First-principles data

According to PET-MAD-S 1.6 (machine-learned potential), tetragonal potassium lithium fluoride (KLi$_2$F$_3$) (I4/mmm, No. 139) has a mean atomic volume of 11 Å³ per atom.
According to r2SCAN+rVV10 with HSE06 band edges, cubic ThN (100) deposited on cubic BaF$_2$ (111) (remark: this method failed a lab check: a barrier's change between two metals on one substrate) has an n-type Schottky barrier height of 1.20 eV and a p-type Schottky barrier height of 7.64 eV.
According to r2SCAN meta-GGA, orthorhombic barium strontium manganese selenide (BaSrMnSe$_3$) (Pnma, No. 62) has a mean-field critical temperature of 167 K, an asymptotic Curie temperature of -204 K, a bandwidth of spin-wave excitations of 19 meV, a maximum spin wave speed c$_{max}$ of 12 km/s and a lowest spin-wave speed c$_{min}$ of 1.4 km/s.
At the MACE-MPA-0 (machine-learned potential) level, hexagonal Fe-Pb compound FePb (P6/mmm, No. 191) shows a mean atomic volume of 20 Å³ per atom.
At the HSE06 + SOC level, hole transport in AuTe2Cl (Cmcm) shows a maximum power factor per unit relaxation time (PF/τ) at 300 K of 1.6 ×10¹⁰ W/(m K² s), a maximum power factor per unit relaxation time (PF/τ) at 600 K of 4.6 ×10¹⁰ W/(m K² s) and a maximum power factor per unit relaxation time (PF/τ) at 900 K of 9.9 ×10¹⁰ W/(m K² s).
At the r2SCAN+rVV10 level, ordered Cs1.5Rb0.5KAs (P3m1) shows a calculated lowest direct bandgap of 0.54 eV.
At the r2SCAN+rVV10 level, C26H30N12O8 (P-1) shows an average electron effective mass of 3.30 m₀.
According to r2SCAN + SOC, tetragonal yttrium vanadium manganese germanide (YVMnGe$_2$) (I-4m2, No. 119) has a MAE density of 0.42 MJ/m³, a magnetocrystalline anisotropy energy of 0.12 meV per magnetic atom and a spin magnetization of 0.11 T.
According to GGA-PBEsol, orthorhombic Sr-Au-Pb compound SrAuPb$_2$ (Cmcm, No. 63) has a mean atomic volume of 30 Å³ per atom.
According to HSE06 hybrid DFT, orthorhombic magnesium gallium oxide (MgGa$_2$O$_4$) (Cmcm, No. 63) has a calculated minimum direct band gap of 4.885 eV.
According to r2SCAN meta-GGA, tetragonal Al$_2$In$_3$B$_2$N$_7$ (I4mm, No. 107) (at 6 GPa) has a lattice parameter along the a axis of 3.182 Å, a lattice parameter c of 27.46 Å, a mass per unit volume of 6.190 g/cm^3, an average nearest-neighbor distance of 1.779 Å, a shortest B–neighbor distance in the first coordination shell of 1.364 Å and a largest B–ligand distance in the first coordination shell of 1.558 Å.
At the HSE06 hybrid DFT level, cubic terbium manganese selenide (Tb$_2$MnSe$_4$) (Fd-3m, No. 227) (remark: 4f levels left out) shows a calculated lowest direct bandgap of 1.94 eV.
According to r2SCAN meta-GGA, hexagonal Sc-Ni-Al compound Sc$_6$NiAl$_2$ (P-62m, No. 189) has a bare intraband plasma frequency ħω_p of 2.84 eV, a smallest eigenvalue of the unscreened plasma frequency tensor of 1.60 eV, a lowest plasmon frequency of 13.69 eV, a plasmonic quality factor −ε$_1$/ε$_2$ at 633 nm of 0.04, a solar absorptance α$_s$ (opaque) of 47 % and a daylight transmission at 10 nm thickness of 33 %.
At the r2SCAN meta-GGA level, tetragonal zinc scandium nitride (ZnSc$_{12}$N$_{13}$) (I4/m, No. 87) shows a mean atomic volume of 11 Å³ per atom.
According to r2SCAN meta-GGA, cubic thallium yttrium plutonium oxide (Tl$_2$YPuO$_6$) (Fm-3m, No. 225) has an energy above hull (E$_{hull}$) of 121 meV atom⁻¹, an E$_{coh}$ of 5.15 eV/atom, a mass per unit volume of 8.83 g/cm^3 and a formation energy with SOC of -2.319 eV/atom.
According to r2SCAN+rVV10, a FeSi-type PdGa (100)/layered hexagonal MgMoN$_2$ (0001) junction (remark: this method failed a lab check: work of separation) has an interfacial work of separation of 1.90 J m-2.